[r2SCAN+rVV10] RbHgAsCl6 (space group P312): distance to the next valence band = 0.34 eV
[r2SCAN+rVV10] tetragonal Rb2CuAuBr2Cl4 (space group I4/mmm): distance to the next valence band = 0.92 eV